Computed values

According to r²SCAN+U+rVV10, Cl2CrF [Immm] has a distance to the convex hull of 20 meV/atom and a mass density of 3.13 g/cm^3.
At the r²SCAN+U level, orthorhombic perovskite CoF3Na shows a distance to the convex hull of 0.0 meV/atom and a mass density of 3.94 g/cm^3.
According to r²SCAN+U, RbCu2(SO4)2(OH)·H2O [Cm] has a distance to the convex hull of 0.0 meV/atom and a mass density of 3.66 g/cm^3.
According to r²SCAN+U, Co3MgO14P4 [P2_1/c] has a distance to the convex hull of 46 meV/atom and a mass density of 3.87 g/cm^3.
According to r²SCAN+rVV10, Ag2Br8CePb [P-1] has a distance to the convex hull of 43 meV/atom, a cohesive energy of 3.24 eV per atom, a mass density of 5.27 g/cm^3 and a DFT+SOC formation energy of -1.081 eV per atom.
According to r²SCAN, CsF6Os [R-3m] has a distance to the convex hull of 0.0 meV/atom, a cohesive energy of 4.19 eV per atom, a mass density of 4.88 g/cm^3 and a DFT+SOC formation energy of -2.428 eV per atom.
At the r²SCAN level, Tl2B4O5(OH)4·H2O [P-1] shows a distance to the convex hull of 5 meV/atom, a cohesive energy of 4.99 eV per atom, a mass density of 4.31 g/cm^3 and a DFT+SOC formation energy of -1.734 eV per atom.
At the r²SCAN+rVV10 level, K2MgS6Sn2 [C2/m] shows a distance to the convex hull of 0.0 meV/atom, a cohesive energy of 3.72 eV per atom, a mass density of 3.26 g/cm^3 and a DFT+SOC formation energy of -1.078 eV per atom.
According to r²SCAN+U+rVV10, KScCrBr6 [C2/c] has a distance to the convex hull of 28 meV/atom and a mass density of 3.57 g/cm^3.
In the lab, BaTiO3 (P4mm) shows a density of 6.02 g/cm³ (300 K). According to r²SCAN, BaTiO3 [C2/m] has a distance to the convex hull of 118 meV/atom, a cohesive energy of 6.34 eV per atom and a mass density of 4.71 g/cm^3.
At the r²SCAN+rVV10 level, Fr2H3Li [Cmcm] shows a distance to the convex hull of 20 meV/atom, a mass density of 5.15 g/cm^3 and a DFT+SOC formation energy of -0.295 eV per atom.
According to r²SCAN+rVV10, I3Y2 [C2/m] has a distance to the convex hull of 27 meV/atom, a cohesive energy of 3.93 eV per atom, a mass density of 4.79 g/cm^3 and a DFT+SOC formation energy of -1.301 eV per atom.
According to r²SCAN, La3NbO4S3 [Pna21] has a distance to the convex hull of 0.0 meV/atom, a cohesive energy of 6.52 eV per atom and a mass density of 5.56 g/cm^3.
According to r²SCAN+U+rVV10, CsI4KMn [P2_1/m] has a distance to the convex hull of 20 meV/atom, a mass density of 3.94 g/cm^3 and a DFT+SOC formation energy of -1.347 eV per atom.
At the r²SCAN+U level, F5K2Ti [Pnma] shows a distance to the convex hull of 10 meV/atom and a mass density of 3.02 g/cm^3.
According to r²SCAN, BaMo4Nd2O16 [C2/c] (remark: 4f levels left out) has a distance to the convex hull of 0.0 meV/atom and a mass density of 5.29 g/cm^3.
At the r²SCAN level, BaPtF [R-3m] shows a distance to the convex hull of 66 meV/atom, a cohesive energy of 5.32 eV per atom, a mass density of 8.41 g/cm^3 and a DFT+SOC formation energy of -2.434 eV per atom.
According to r²SCAN, BaBiGaO4 [P2_1/m] has a distance to the convex hull of 70 meV/atom, a cohesive energy of 4.72 eV per atom, a mass density of 6.30 g/cm^3 and a DFT+SOC formation energy of -2.018 eV per atom.
According to r²SCAN, F6NbSn [C2/m] has a distance to the convex hull of 99 meV/atom, a cohesive energy of 4.74 eV per atom, a mass density of 3.57 g/cm^3 and a DFT+SOC formation energy of -2.865 eV per atom.
At the r²SCAN level, Cs3Hg2F9 [P-3m1] shows a distance to the convex hull of 34 meV/atom, a cohesive energy of 2.83 eV per atom, a mass density of 5.67 g/cm^3 and a DFT+SOC formation energy of -2.061 eV per atom.
Measurements on H2Yb (Pnma) find a density of 8.09 g/cm³ (orthorhombic) and a formation enthalpy of -182 kJ/mol. According to r²SCAN, α-H2Yb has a distance to the convex hull of 0.0 meV/atom, a cohesive energy of 2.94 eV per atom, a mass density of 8.84 g/cm^3 and a DFT+SOC formation energy of -0.699 eV per atom.
According to r²SCAN, AgAlF6Fr2 [Fm-3m] has a distance to the convex hull of 0.0 meV/atom, a mass density of 6.74 g/cm^3 and a DFT+SOC formation energy of -3.007 eV per atom.
According to r²SCAN+U, Ac3Al2MoO9 [P-3m1] has a distance to the convex hull of 26 meV/atom, a mass density of 8.80 g/cm^3 and a DFT+SOC formation energy of -3.407 eV per atom.
According to r²SCAN+rVV10, UC10O2N2H10Cl4 [P-1] has a distance to the convex hull of 181 meV/atom, a cohesive energy of 4.99 eV per atom, a mass density of 2.60 g/cm^3 and a DFT+SOC formation energy of -0.613 eV per atom.